Calculated properties

Cu2SiSe3 (Cmc21) was studied in r2SCAN shifted to the HSE06 gap, where its long-wavelength refractive index equals 2.91, its electronic part of the relative permittivity (εel) equals 8.47, its refractive index n (λ = 589 nm) equals 3.41, its Δn (long-wavelength limit) equals 0.143, its birefringence value (Δn) at λ = 589 nm equals 0.322 and its absorption threshold for vertical transitions at α = 1 μm⁻¹ equals 1.79 eV.
Zn3CoAl8O16 (P-4m2) was studied in r2SCAN+U shifted to the HSE06 gap, where its long-wavelength refractive index equals 1.76, its electronic part of the relative permittivity (εel) equals 3.10, its refractive index n (λ = 589 nm) equals 1.78, its Δn (long-wavelength limit) equals 0.000, its birefringence value (Δn) at λ = 589 nm equals 0.000 and its Abbe number equals 61.